According to r2SCAN with HSE06 band edges, Al incorporated on the Zr sublattice (Al_Zr) in BaZrO₃ (No. 140) has a zero-phonon line for electron capture in charge state 0 of 3.77 eV, an E_rel (e⁻ capture at q = 0) of 1.18 eV, an average phonon energy ⟨ħω⟩ for electron trapping at a defect of charge 0 of 51 meV, a lower bound on the Huang–Rhys factor S for electron capture in charge state 0 of 23.0, a classical barrier height Eb for radiationless electron capture at defect charge 0 of 1.43 eV and a luminescence peak if a centre of charge 0 captures an electron radiatively of 2.59 eV.
At the r2SCAN with HSE06 band edges level, an Er-for-Cu substitution in tetragonal chalcocite (Cu<sub>2</sub>S) (remark: further charges may be stable) shows a zero-phonon transition energy for hole capture by the q = 0 defect of 1.37 eV, a Franck-Condon shift dFC for capture of a hole by a center of charge 0 of 0.16 eV, a mean energy of the phonons coupled to hole capture by a centre of charge 0 of 24 meV, a Huang–Rhys factor (lower bound) for hole capture in the 0 charge state of 6.9, a classical hole capture barrier from the configuration coordinate diagram (initial charge 0) of 2.25 eV and a free-to-bound emission peak (radiative hole capture, initial q = 0) of 1.21 eV.
At the r2SCAN+rVV10 with HSE06 band edges level, vanadium incorporated on the Mg sublattice in MgZnSe₂ (No. 26) shows a zero-phonon transition energy for hole capture by the q = 0 defect of 1.72 eV, a Franck-Condon shift dFC for capture of a hole by a center of charge 0 of 0.48 eV, a mean energy of the phonons coupled to hole capture by a centre of charge 0 of 22 meV, a Huang–Rhys factor (lower bound) for hole capture in the 0 charge state of 21.4, a classical hole capture barrier from the configuration coordinate diagram (initial charge 0) of 0.80 eV and a free-to-bound emission peak (radiative hole capture, initial q = 0) of 1.24 eV.
According to r2SCAN with HSE06 band edges, Zr incorporated on the La sublattice (Zr_La) in fergusonite LaNbO₄ (No. 15) (remark: further charges may be stable) has a zero-phonon transition energy for hole capture by the q = 0 defect of 4.31 eV, a Franck-Condon shift dFC for capture of a hole by a center of charge 0 of 0.96 eV, a mean energy of the phonons coupled to hole capture by a centre of charge 0 of 74 meV, a Huang–Rhys factor (lower bound) for hole capture in the 0 charge state of 13.1, a classical hole capture barrier from the configuration coordinate diagram (initial charge 0) of 2.91 eV and a free-to-bound emission peak (radiative hole capture, initial q = 0) of 3.35 eV.
According to hybrid DFT (HSE06), Ga incorporated on the Si sublattice (Ga_Si) in α-Si₃N₄ (Wyckoff site 6c, atomic coordinates 0.09, 0.83, 0.29) (remark: further charges may be stable) has a zero-phonon line for electron capture in charge state 0 of 5.35 eV, an E_rel (e⁻ capture at q = 0) of 0.82 eV, an average phonon energy ⟨ħω⟩ for electron trapping at a defect of charge 0 of 87 meV, a lower bound on the Huang–Rhys factor S for electron capture in charge state 0 of 9.5, a classical barrier height Eb for radiationless electron capture at defect charge 0 of 6.22 eV and a luminescence peak if a centre of charge 0 captures an electron radiatively of 4.52 eV.
According to r2SCAN with HSE06 band edges, Mg incorporated on the Sc sublattice (Mg_Sc) in wolframite-type ScTaO₄ (remark: further charges may be stable) has a zero-phonon line for electron capture in charge state 0 of 4.77 eV, an E_rel (e⁻ capture at q = 0) of 1.32 eV, an average phonon energy ⟨ħω⟩ for electron trapping at a defect of charge 0 of 55 meV, a lower bound on the Huang–Rhys factor S for electron capture in charge state 0 of 23.8, a classical barrier height Eb for radiationless electron capture at defect charge 0 of 2.26 eV and a luminescence peak if a centre of charge 0 captures an electron radiatively of 3.45 eV.
According to r2SCAN with HSE06 band edges, the Ba vacancy (V_Ba) in Ba₂Sn₃O₈ (No. 12) has a zero-phonon line for electron capture in charge state -1 of 2.09 eV, an E_rel (e⁻ capture at q = -1) of 1.09 eV, an average phonon energy ⟨ħω⟩ for electron trapping at a defect of charge -1 of 54 meV, a lower bound on the Huang–Rhys factor S for electron capture in charge state -1 of 20.4, a classical barrier height Eb for radiationless electron capture at defect charge -1 of 0.23 eV and a luminescence peak if a centre of charge -1 captures an electron radiatively of 1.00 eV.
According to r2SCAN with HSE06 band edges, the As vacancy (V_As) in ZnGaAsS (No. 160) (remark: further charges may be stable) has a zero-phonon line for electron capture in charge state 0 of 1.14 eV, an E_rel (e⁻ capture at q = 0) of 0.37 eV, an average phonon energy ⟨ħω⟩ for electron trapping at a defect of charge 0 of 22 meV, a lower bound on the Huang–Rhys factor S for electron capture in charge state 0 of 16.9, a classical barrier height Eb for radiationless electron capture at defect charge 0 of 0.40 eV and a luminescence peak if a centre of charge 0 captures an electron radiatively of 0.77 eV.
According to r2SCAN with HSE06 band edges, N on O's site in RbTiO(PO4) (Pna21) (site 4a at 0.11 0.81 0.53) has a zero-phonon line for electron capture in charge state 0 of 2.43 eV, an E_rel (e⁻ capture at q = 0) of 1.37 eV, an average phonon energy ⟨ħω⟩ for electron trapping at a defect of charge 0 of 75 meV, a lower bound on the Huang–Rhys factor S for electron capture in charge state 0 of 18.4, a classical barrier height Eb for radiationless electron capture at defect charge 0 of 0.20 eV and a luminescence peak if a centre of charge 0 captures an electron radiatively of 1.06 eV.
According to r2SCAN with HSE06 band edges, Na incorporated on the Ca sublattice (Na_Ca) in Li₂CaGeO₄ (No. 121) (remark: further charges may be stable) has a zero-phonon line for electron capture in charge state 0 of 4.95 eV, an E_rel (e⁻ capture at q = 0) of 1.19 eV, an average phonon energy ⟨ħω⟩ for electron trapping at a defect of charge 0 of 61 meV, a lower bound on the Huang–Rhys factor S for electron capture in charge state 0 of 19.7, a classical barrier height Eb for radiationless electron capture at defect charge 0 of 2.97 eV and a luminescence peak if a centre of charge 0 captures an electron radiatively of 3.76 eV.
According to r2SCAN with HSE06 band edges, C incorporated on the N sublattice (C_N) in Zn₂GeSiN₄ (No. 82) has a zero-phonon line for electron capture in charge state 0 of 2.19 eV, an E_rel (e⁻ capture at q = 0) of 0.54 eV, an average phonon energy ⟨ħω⟩ for electron trapping at a defect of charge 0 of 71 meV, a lower bound on the Huang–Rhys factor S for electron capture in charge state 0 of 7.6, a classical barrier height Eb for radiationless electron capture at defect charge 0 of 1.27 eV and a luminescence peak if a centre of charge 0 captures an electron radiatively of 1.65 eV.
At the r2SCAN+rVV10 with HSE06 band edges level, Li incorporated on the Mg sublattice (Li_Mg) in K₂Mg₂AsP (No. 99) (remark: further charges may be stable) shows a zero-phonon line for electron capture in charge state 0 of 2.02 eV.
At the r2SCAN+rVV10 with HSE06 band edges level, Li incorporated on the Cd sublattice (Li_Cd) in Mg₂Cd₂TeSe₃ (No. 5) (remark: further charges may be stable) shows a zero-phonon line for electron capture in charge state 0 of 1.61 eV, an E_rel (e⁻ capture at q = 0) of 0.54 eV, an average phonon energy ⟨ħω⟩ for electron trapping at a defect of charge 0 of 24 meV, a lower bound on the Huang–Rhys factor S for electron capture in charge state 0 of 22.1, a classical barrier height Eb for radiationless electron capture at defect charge 0 of 0.54 eV and a luminescence peak if a centre of charge 0 captures an electron radiatively of 1.08 eV.
According to r2SCAN with HSE06 band edges, Al on C's site in C (Fd-3m) has a zero-phonon line for electron capture in charge state 0 of 4.07 eV and an average phonon energy ⟨ħω⟩ for electron trapping at a defect of charge 0 of 147 meV.
According to r2SCAN with HSE06 band edges, Nb incorporated on the Ti sublattice (Nb_Ti) in Al₄TiO₈ (No. 12) (remark: further charges may be stable) has a zero-phonon transition energy for hole capture by the q = 0 defect of 3.24 eV, a Franck-Condon shift dFC for capture of a hole by a center of charge 0 of 0.64 eV, a mean energy of the phonons coupled to hole capture by a centre of charge 0 of 101 meV, a Huang–Rhys factor (lower bound) for hole capture in the 0 charge state of 6.3, a classical hole capture barrier from the configuration coordinate diagram (initial charge 0) of 2.66 eV and a free-to-bound emission peak (radiative hole capture, initial q = 0) of 2.60 eV.
At the r2SCAN with HSE06 band edges level, the O vacancy (V_O) in SrHfO₃ (No. 62) (Wyckoff site 4c, atomic coordinates 0.48, 0.25, 0.57) (remark: further charges may be stable) shows a zero-phonon transition energy for hole capture by the q = +1 defect of 3.55 eV, a Franck-Condon shift dFC for capture of a hole by a center of charge +1 of 0.97 eV, a mean energy of the phonons coupled to hole capture by a centre of charge +1 of 52 meV, a Huang–Rhys factor (lower bound) for hole capture in the +1 charge state of 18.6, a classical hole capture barrier from the configuration coordinate diagram (initial charge +1) of 1.72 eV and a free-to-bound emission peak (radiative hole capture, initial q = +1) of 2.58 eV.